DFT results

HSE gives orthorhombic Cs2LiVO4 (space group Cmc21) a calculated minimum direct energy gap of 5.71 eV.

GGA-PBE gives monoclinic MgFe2F6 (space group C2/m) a calculated minimum direct energy gap of 0.68 eV.

HSE predicts that trigonal cesium sulfide (Cs2S) (space group P-3m1) has a calculated minimum direct energy gap of 3.22 eV.

HSE predicts that tetragonal Lu2O2Te (space group I4/mmm) has a calculated minimum direct energy gap of 2.88 eV.

HSE predicts that orthorhombic Mg2Cd5Te2Se5 (space group Imm2) has a calculated minimum direct energy gap of 1.70 eV.

r²SCAN predicts that orthorhombic RuGa2 (space group Fddd) has a calculated minimum direct energy gap of 1.12 eV.

HSE predicts that BaPbP2S6 (space group P21) has a calculated minimum direct energy gap of 3.61 eV.

HSE predicts that K2Ni3Te4 (space group Fmmm) has a calculated minimum direct energy gap of 1.27 eV.